| Compound | Space group | Functional | Root-mean-square Fermi velocity [10⁵ m/s] | Plasma frequency along a [eV] | Plasma frequency along b [eV] | Plasma frequency along c [eV] |
|---|---|---|---|---|---|---|
| MoON | Pmn21 | DFT-r2SCAN | 3.47 | 4.20 | 1.90 | 3.10 |
| Au2Mg3 | I4/mmm | DFT-r2SCAN | 12.43 | 7.82 | 7.82 | 7.44 |
| Hf4N3 | R3m | DFT-r2SCAN | 2.50 | 2.28 | 2.28 | 2.09 |